Simulation summary

Formula & Space group & Theory & Result \\
\hline
Ni$_{3}$Ta & Fmmm & DFT (PBEsol) & unit cell volume (16 atoms) 190.4 Å³ \\
Ca4NSbTe & Cmcm & r2SCAN+rVV10 & unit cell volume 720.7 Å³; number of atoms in the cell 28; volume per atom 25.74 Å³ \\
wurtzite magnesium telluride & - & r2SCAN meta-GGA & unit-cell volume (Z = 2) 134.9 Å³ \\
Sb$_{2}$Al$_{2}$NAs$_{3}$ & P-4m2 & LAK & volume of the conventional unit cell 198.2 Å³; number of formula units Z 1 \\